First-principles data

According to r2SCAN, wurtzite GaN(21-30) (terminated by GaN over GaN) has a surface energy of 1.97 J/m².
At the HSE06 level, BaLaV<sub>2</sub>O<sub>6</sub> in P4/nmm (remark: the magnetic order is undecided) shows a largest atomic moment of 1.45 μB, a magnetisation of 0.00 T and a lead of parallel spins over the best other order of -9 meV per magnetic atom.
According to r2SCAN+U, Ca<sub>5</sub>VO<sub>6</sub> in C2/m has a mean Bader basin volume (Ca) of 11.3 Å³, a mean Bader basin volume (V) of 11.2 Å³ and a mean Bader basin volume (O) of 14.8 Å³.
At the r2SCAN level, SrCaZnIn(111) in F-43m (terminated by Zn over Sr and, on the other side, terminated by Ca over In) shows a mean surface energy of 0.65 J/m² and a mean tensile surface stress averaged over directions of 0.3 N/m.
According to r2SCAN+rVV10, MgZnSe2 in Pmn21 has a gap slope with pressure of 74.4 meV/GPa, a computed gap slope with log volume of -4.35 eV, a computed least direct gap slope with log volume of -4.35 eV and a hydrostatic bulk modulus of 58.5 GPa.
At the r2SCAN shifted to the HSE06 gap level, Sr<sub>2</sub>Bi<sub>2</sub>O<sub>2</sub>Se<sub>3</sub> in C2/m shows a refractive index at 589 nm (at 5° from c) of 2.46, a refractive index at 589 nm (nearly perpendicular to the bc plane) of 4.11 and a refractive index at 589 nm (along b) of 4.16.
According to r2SCAN+rVV10, AuSbTe in C2/c (temperature: 300) has a lattice thermal conductivity along c at 300 K by the Boltzmann equation in r2SCAN of 2.93 W/(m K).
At the r2SCAN level, SrF<sub>2</sub> in Pnma shows a mean electron mass of 0.50 electron masses.
At the r2SCAN level, Ni<sub>3</sub>Cu<sub>2</sub>Ga<sub>8</sub> in Cmmm shows an energy of formation of -0.24 eV per atom.
At the r2SCAN level, TiPdAgAl in F-43m shows a reflectance (450 nm) of 43 %, a reflectance (550 nm) of 41 %, a reflectance (633 nm) of 46 % and a reflectance (650 nm) of 48 %.
At the r2SCAN+rVV10 level, BiSb in Imm2 shows an absorption of a small sphere in water (400 to 700 nm) of 5.8 μm²/μm³ and an absorption of a small sphere in water (700 to 1350 nm) of 1.5 μm²/μm³.
At the r2SCAN level, YSc<sub>2</sub>Pd<sub>2</sub> in P4/mbm shows a reflectance (450 nm) of 42 %, a reflectance (550 nm) of 50 %, a reflectance (633 nm) of 54 % and a reflectance (650 nm) of 56 %.